Q: What does r²SCAN+rVV10 give for C$_{2}$H$_{9}$GaN$_{2}$ [Cc, #9]?
A: The calculated bandgap energy is 4.25 eV.

Q: What does r²SCAN give for Ge2 Nd1 Pd2 [I4/mmm, #139]?
A: The shear modulus is 45.2 GPa, the Young's modulus is 120 GPa, the Poisson ratio is 0.33, the ρ is 8.84 g cm⁻³, the bulk modulus B is 119 GPa and the A^U is 0.37.

Task: estimate the r²SCAN result for a neutral Hf-on-Au antisite in Hf3IrAu2Al3 [P31m] (27-atom cell, from the pure elements).
Answer: formation energy 3.76 eV

Q: What does GGA-PBEsol give for WV2C3 [Cm]?
A: The DOS within ~0.2 eV of E$_{F}$ is 0.833 states/eV per atom, the G$_{VRH}$ is 184.6 GPa, the aggregate Young's modulus Y (VRH) is 467.3 GPa, the intraband plasma frequency ω$_{p}$ (isotropic average) is 4.203 eV, the ρ$_{0λ}$ averaged over transport directions is 8.264 10⁻¹⁶ Ω m² and the Voigt-Reuss-Hill Poisson ratio ν$_{VRH}$ is 0.266.